Computed values

- C20H12F6O4 (P-1): r2SCAN+rVV10 shifted to the HSE06 gap refractive index at long wavelengths 1.76, electronic permittivity 3.10, refractive index at 589 nm 1.83, birefringence at long wavelengths 0.521, birefringence at 589 nm 0.638, Abbe number 12
- CaFeO$_6$Te (P312): r2SCAN+U shifted to the HSE06 gap refractive index at long wavelengths 2.18, electronic permittivity 4.76, refractive index at 589 nm 2.05, birefringence at long wavelengths 0.439, birefringence at 589 nm 1.877, onset of direct absorption at 1 per μm 1.77 eV
- tin(IV) selenide (I-42d): r2SCAN+rVV10 shifted to the HSE06 gap refractive index at long wavelengths 2.68, electronic permittivity 7.17, refractive index at 589 nm 3.12, birefringence at long wavelengths 0.028, birefringence at 589 nm 0.066, onset of direct absorption at 1 per μm 2.12 eV [experimental value: SnSe2 (CdI2 type, P-3m1): size of the birefringence = 0.38 (single crystal, at 1000 nm); SnSe2 (P-3m1): refractive index = 3.26 (in the basal plane), electronic permittivity = 9.4 (along c, infrared reflectivity)]
- C$_3$N$_3$OTl (C2/c): r2SCAN shifted to the HSE06 gap refractive index at long wavelengths 1.93, electronic permittivity 3.73, refractive index at 589 nm 2.02, birefringence at long wavelengths 0.126, birefringence at 589 nm 0.167, Abbe number 13
- BaFeO$_{10}$Si$_4$ (P4/ncc): r2SCAN+U shifted to the HSE06 gap refractive index at long wavelengths 1.62, electronic permittivity 2.61, refractive index at 589 nm 1.63, birefringence at long wavelengths 0.016, birefringence at 589 nm 0.019, Abbe number 54 [experimental value: refractive index = 1.619 (at 589 nm, least principal value), size of the birefringence = 0.002 (gillespite, single crystal, at 589 nm)]
- C8H26Br6O4S4Te (P-1): r2SCAN+rVV10 shifted to the HSE06 gap refractive index at long wavelengths 1.93, electronic permittivity 3.73, refractive index at 589 nm 2.04, birefringence at long wavelengths 0.035, birefringence at 589 nm 0.040, Abbe number 9.7
- AcAgCr2O8 (P-3m1): r2SCAN shifted to the HSE06 gap refractive index at long wavelengths 2.13, electronic permittivity 4.52, refractive index at 589 nm 2.26, birefringence at long wavelengths 0.065, birefringence at 589 nm 0.094, Abbe number 9.0
- AgHf$_3$K$_3$S$_8$ (R-3m): r2SCAN shifted to the HSE06 gap refractive index at long wavelengths 2.49, electronic permittivity 6.18, refractive index at 589 nm 2.73, birefringence at long wavelengths 0.359, birefringence at 589 nm 0.523, onset of direct absorption at 1 per μm 1.11 eV
- B$_4$O$_8$U (C2/c): r2SCAN+U shifted to the HSE06 gap refractive index at long wavelengths 1.87, electronic permittivity 3.51, refractive index at 589 nm 1.90, birefringence at long wavelengths 0.055, birefringence at 589 nm 0.069, Abbe number 38